HSE06 run on AlGa3N4 in Cm finished: calculated VBM–CBM gap = 1.6 eV [measured: Al0.25Ga0.75N (alloy): optical gap 4.2 eV (film, nanostructure, 10 K, approximate absorption edge, waveguide layer in GaN quantum dot heterostructure, photoluminescence excitation)]
HSE06 run on SnHfSSe3 in Cm (remark: doubtful) finished: calculated minimum direct band gap = 0.839 eV
r²SCAN+rVV10 run on CuZr2Sb3 in P-4m2 finished: modulus of rigidity = 50 GPa, E = 128 GPa
r²SCAN run on amorphous Fe54Co18Ta18B10 (remark: a learned potential made the glass) finished: mass per unit volume = 10.2 g cm⁻³
r²SCAN+rVV10 run on Si5Se2S8 in Ibam finished: net magnetization = 0.0 μB/atom
r²SCAN+U run on Ni2YF7 in I4122 finished: theoretical density = 5.28 g cm⁻³, formation energy with respect to competing phases = 248 meV/atom
r²SCAN run on YAg2Si2 in I4/mmm finished: lightness in the CIE L*a*b* color space = 73, CIE a* = 3, CIELAB b* = 1, chroma in the CIE L*a*b* colour space = 3
HSE06 run on ZrPbO3 in R-3 (remark: doubtful: it relaxed to a cell whose proportions differ from the given one's by over 8%) finished: calculated minimum direct band gap = 4.894 eV
r²SCAN run on Pd3Ba6O in Cmc21 finished: net magnetization = 0.1 μB/atom
r²SCAN+rVV10 run on Sr6Bi3O in Cmc21 finished: Sr 4d partial density of states at the Fermi level per eV per Sr atom = 0.43, Bi 6s partial density of states at the Fermi level per eV per Bi atom = 0.028, Bi 6p partial density of states at the Fermi level per eV per Bi atom = 0.092, O 2p partial density of states at the Fermi level per eV per O atom = 0.033
r²SCAN+U run on Al2Ni2KSbSi2O12 in C2 finished: ΔEf = -2.5 eV per atom
r²SCAN+rVV10 run on C13H15FN2O3 in P-1 finished: valence-band separation Ev1 − Ev2 = 0.11 eV
HSE06 run on GaAlCu2SeTe3 in Cm finished: calculated VBM–CBM gap = 0.7 eV
r²SCAN run on CuRh2Mn in P4/mmm finished: R(450 nm) = 66 %, R(550 nm) = 63 %, R(633 nm) = 62 %, R(650 nm) = 62 %
rVV10 run on RbVOBr3Cl in P1 finished: lowest ω_opt(Γ) (< 0 if imaginary) = 54.54 cm⁻¹
r²SCAN run on NiSb/H-terminated diamond(110) contact finished: interfacial energy σ = -0.28 J/m^2
r²SCAN+rVV10 run on UBi2Cs2S6 in C2/m finished: elastic constant C46 = 5.4 GPa
r²SCAN0 run on RhAl7Y8O24 in P-1 finished: ΔEf = -3.6 eV per atom
HSE06 run on MgHg3Te4 in P-43m, Te 3d5/2 core level finished: binding energy with respect to the top of the valence band = 568.92 eV
r²SCAN+DMFT at 600 K with a fixed double counting run on MnS2 in Pa-3, double counting: fixed, bands: r2scan, kelvin: 600 finished: minimum of the magnetic-ion character at the VBM and at the CBM (DMFT, 0 if gapless or if the gap is set by a wide band) = 0.00 %
r²SCAN run on LaMg3Al2 in Immm finished: electronic density of states at the Fermi level N(EF) = 0.24 per eV per atom
r²SCAN run on Cu2SbF8 in C2/m finished: V/N = 13 A^3/atom
r²SCAN+rVV10 run on Pb2MgSnS5 in Cmc21 finished: 3p orbital population per S atom (occupied states) = 4.8, mean energy of the filled sulfur 3p states measured from the valence band edge = -2.54 eV
r²SCAN+rVV10 run on zinc-blende CdTe finished: calculated minimum direct band gap = 1.17 eV [measured: band gap 1.44 eV (β, 300 K)]